We ran a thermal average over PBEsol's bands (fitted to HSE06's) on ZrCl2 [P63/mmc] and found that its electron conductivity mass m*c from the HSE06 band structure is 0.679 m_e. We ran r2SCAN on La3Au4Sn2 [C2/m] and found that its ρλ along the worst axis is 54.4 ×10⁻¹⁶ Ω m². When Se on As's site in ZrCuSiAs-type LaZnAsO [P4/nmm] (in the growth that favours it most) is calculated with r2SCAN with HSE06 band edges, the E_form (EF at midgap) is 0.39 eV. When the Cr interstitial (Cr(i)) in monoclinic HfO2 [P21/c] is calculated with HSE06, the ZPL of the conduction-band-to-defect transition (initial charge state +3) is 3.75 eV, the relaxation energy E_rel (electron capture, initial charge +3) is 1.50 eV, the average phonon energy ⟨ħω⟩ for electron trapping at a defect of charge +3 is 57 meV, the lower-bound estimate of the Huang–Rhys parameter S for electron trapping in charge state +3 is 26.3, the classical nonradiative multiphonon (NMP) barrier for electron capture in charge state +3 is 0.84 eV and the Eem (radiative e⁻ capture, initial charge +3) is 2.25 eV. We ran r2SCAN with dielectric-dependent hybrid r2SCAN band edges on Ge(111) covered by GeO2 (remark: a learned potential made the glass; this method missed its lab check) and found that its VBO (hole barrier) is 4.94 eV and its IPE barrier Φe is 2.36 eV. When the interface of Ge with GeO2 is measured, the valence band offset is 3.8 eV (Ge's edge is the higher). When beta-As2Te3 (-1.5% uniaxial strain along [0001]) is calculated with r2SCAN+D3(BJ), the theoretical bandgap is 0.21 eV. Experiment gives unstrained As2Te3 (amorphous) an optical gap of 0.87 eV. When CaTi2O4 [Pmmn] is calculated with r2SCAN+U, the density-of-states mass of conduction electrons is 5.7 m_e, the effective density of states for electrons at room temperature is 3.4e+20 per cm³, the energy distance to the next-lowest conduction band with the same spin orientation is 0.00 eV, the mh* is 6.3 m_e, the density of states effective mass of holes is 17 m_e and the valence-band effective DOS at room temperature is 1.7e+21 per cm³. We ran PBEsol on SrPbHgO2ICl [Cm] and found that its θD from elastic constants is 166.9 K. We ran Stillinger-Weber (force field) on Hg3ZnTe4 [I-42m] and found that its lowest optical-branch frequency at the BZ center (negative for an imaginary mode) is 56.49 cm-1. We ran r2SCAN on Y3AsTe2 [P-3m1] (+1.5% biaxial strain in the (0001) plane) (remark: without LO-TO splitting) and found that its highest Γ-point phonon frequency is 200 cm-1. When Mn5Os [Amm2] is calculated with MACE-MPA-0 (machine-learned potential), the GH is 84.69 GPa, the E_Hill is 222.8 GPa, the VRH Poisson's ratio is 0.315, the longitudinal sound speed in the polycrystalline material is 5.323 km/s, the shear sound speed (polycrystalline) is 2.766 km/s and the θD from elastic constants is 406.9 K. When electrons in BaSr2ZrO5 [Immm] is calculated with HSE06 with spin–orbit coupling, the peak relaxation-time-normalized power factor at room temperature is 6.6 ×10¹⁰ W/(m K² s), the peak relaxation-time-normalized power factor at 600 K is 19 ×10¹⁰ W/(m K² s) and the peak relaxation-time-normalized power factor at 900 K is 33 ×10¹⁰ W/(m K² s). We ran r2SCAN+rVV10 on Ca8NiCu2 [C2/m] and found that its distance between nearest copper atoms is 2.45 Å, its Ca–Ni nearest-neighbor distance is 2.69 Å and its Ca–Cu nearest-neighbor distance is 2.92 Å. We ran HISS on γ′-NbCo3 and found that its V/N is 11.3 Å³ per atom. We ran r2SCAN on VFeZn2 [I4/mmm] and found that its N_3d(EF) of V in states/(eV·V atom) is 0.99, its N_3d(EF) of Fe in states/(eV·Fe atom) is 0.47 and its N_3d(EF) of Zn in states/(eV·Zn atom) is 0.013. When Ba2Ga3Ge [Fmmm] is calculated with r2SCAN, the stiffness coefficient c11 is 109 GPa, the stiffness coefficient c12 is 16.3 GPa, the stiffness coefficient c13 is 19.9 GPa, the stiffness coefficient c22 is 84.9 GPa, the stiffness coefficient c23 is 16.5 GPa and the stiffness coefficient c33 is 111 GPa. When Mg5PdCu4 [P4/mmm] is calculated with r2SCAN, the bare Drude plasma energy is 7.78 eV, the smallest principal Drude plasma energy ħω_p is 7.30 eV, the lowest plasmon energy is 11.84 eV, the localized surface plasmon resonance quality factor −ε1/ε2 at 633 nm is 1.1, the total solar absorptance of an opaque surface is 18 % and the light transmittance τv of a 10 nm layer is 28 %. We ran r2SCAN shifted to the HSE06 gap on Sr6Nb2O11 [P1] and found that its refractive index at 589 nm in a direction 42° from the a axis is 1.96, its refractive index at 589 nm for light polarized at 14° to b is 1.97 and its index of refraction at 589 nm almost perpendicular to the ab-plane is 1.98. When Y6Mg5In [Cmmm] is calculated with r2SCAN, the stiffness coefficient c11 is 99.8 GPa, the stiffness coefficient c12 is 2.8 GPa, the stiffness coefficient c13 is 39.3 GPa, the stiffness coefficient c22 is 100 GPa, the stiffness coefficient c23 is 37.7 GPa and the stiffness coefficient c33 is 65.4 GPa. When Hf3B3C [Cmcm] is calculated with r2SCAN, the real part of the dielectric constant at a wavelength of 633 nm is 8.1 and the imaginary relative permittivity (2nk) at 633 nm is 17. When K6AgSn2 [R-3m] is calculated with r2SCAN, the Ag–Sn nearest-neighbor distance is 2.72 Å, the K–Sn nearest-neighbor distance is 3.57 Å and the K–Ag nearest-neighbor distance is 3.69 Å. When Sr3SeO6 [P21/c] is calculated with r2SCAN, the O rms displacement from equilibrium along a, ⟨u_a²⟩^(1/2), at 298 K is 0.103 Å, the root-mean-square displacement of oxygen atoms along b at 298 K is 0.103 Å and the r.m.s. amplitude of thermal vibration of O along the c-axis at T = 298 K is 0.104 Å. We ran r2SCAN on SrPtAl3 [Pnma] and found that its wavelength of the reflectance dip is 440 nm and its reflectivity at the bottom of the spectral dip is 47 %. We ran r2SCAN+rVV10 with HSE06 band edges on In on the Cd site (In(Cd)) in Cd4Se3S [Pmn21] (site 2a at 0 0.83 0.48) and found that its (+1/0) thermodynamic transition level above the valence band edge is 1.70 eV and its (+1/0) thermodynamic transition level below the conduction band edge is 0.02 eV. We ran r2SCAN with spin–orbit coupling on C3H12N12O3 [P-1] and found that its r2SCAN gap with SOC is 3.52 eV. We ran r2SCAN on Sr2ScReO6 [P21/c] and found that its ⟨q_Bader⟩(Sr) is 1.63 e, its ⟨q_Bader⟩(Sc) is 2.07 e, its ⟨q_Bader⟩(Re) is 2.57 e and its ⟨q_Bader⟩(O) is -1.31 e. When the (011) surface of ZnFeSnO4 [Imma] (ending in half a plane of Sn over Zn) is calculated with r2SCAN, the Fe magnetic moment (topmost sites, within atomic spheres) is 3.54 Bohr magnetons. When CaFeOSe [Cmc21] is calculated with HSE06, the electronic part of the relative permittivity (εel) is 4.90, the optical refractive index is 2.21, the birefringence is 0.136, the below-gap reflectance is 0.143 and the electronic polarizability is 10.1 Å³ per formula unit. When BaPt2Cu [R3m] is calculated with r2SCAN, the lightness (L*) is 74, the colour parameter a* is -1, the b* is 3 and the CIELAB chroma is 3. We ran PBEsol on Li2RaSiS4 [I-42m] and found that its formation enthalpy is -1.40 eV atom⁻¹. We ran Stillinger-Weber (force field) on Hg4STe3 [Cm] and found that its lowest optical-branch frequency at the BZ center (negative for an imaginary mode) is 39.95 cm-1. We ran PET-OMat-S (machine-learned potential) on Ir2RhCo2 [Cmcm] and found that its shear sound speed (polycrystalline) is 3.105 km/s and its θD from elastic constants is 436.0 K.